Simulation summary

crystal  space group  system  theory  remark  result
hexagonal copper(II) sulfide  -  -  r²SCAN  -  3d-projected electron count per Cu site in the occupied bands 9.7; occupied Cu 3d band centre relative to EF -2.42 eV; 3p-projected electron count per S site in the occupied bands 4.7; occupied S 3p band centre relative to EF -4.55 eV
Sc5Sn2Sb2  Cmce, #64  -  r²SCAN  -  unscreened plasma frequency 1.71 eV; r.m.s. Fermi speed 2.17 ×10⁵ m/s; product of electrical resistivity ρ and carrier mean free path λ 42.1 ×10⁻¹⁶ Ω m²; smallest intraband plasma frequency 1.04 eV; max. plasma freq. 1.99 eV; resistivity–mean free path product along the best axis 33.6 ×10⁻¹⁶ Ω m²
zinc-blende ZnSe  F-43m  vacancy of Zn next to a vacancy of Zn  HSE06  v_Zn–v_Zn can rearrange into a lower defect; shallow levels aren't counted  lowest stable charge state q_min -4 e
TlBa2PuF8  I-4m2  -  r2SCAN+U  -  Pu–F nearest-neighbor distance 2.42 Å; Ba–F nearest-neighbor distance 2.67 Å; Tl–F nearest-neighbor distance 2.79 Å
InSnSiSb  P1, #1  -  r2SCAN+rVV10  -  formation energy per atom -0.03 eV atom⁻¹
AgMg(110) in contact with rock salt-type magnesium oxide (110)  -  -  r2SCAN+rVV10 with HSE06 band edges  -  Schottky barrier Φn 2.72 eV
silicon(111) contacted by NbSn2  -  -  r2SCAN with HSE06 band edges  this method failed its lab check  Schottky barrier Φn 0.54 eV; Schottky barrier Φp 0.58 eV
Mn3Sn2Ge  P6/mmm, #191  -  r²SCAN  -  germanium electric field gradient (Vzz) 25.0 ×10²¹ V/m²; EFG asymmetry parameter η at the Ge site 0.00; Ge NQCC (absolute value) 119 MHz; Ge NQR frequency ν_NQR (highest line) 19.8 MHz